Within r2SCAN meta-GGA, Hf2Ir [Fd-3m] is found to have a 5d orbital population per Hf atom (occupied states) of 3.0, a centre of gravity of the occupied Hf 5d states with respect to the Fermi energy of -2.53 eV, a 5d orbital population per Ir atom (occupied states) of 7.9 and a centre of gravity of the occupied Ir 5d states with respect to the Fermi energy of -3.32 eV.
Within DFT (PBEsol), Ge5Se6 [C2/m] is found to have an incompressibility of 52 GPa.